Simulation summary

| crystal | space group | case | theory | surface ionization potential [eV] |
|---|---|---|---|---|
| Sc-Nb-Co-Bi compound ScNbCo2Bi2 | Pmn21, no. 31 | (100) surface plane, terminated by ScNbCo2Bi2 over ScNbCo2Bi2, from the bulk band edges | r2SCAN meta-GGA | 4.12 |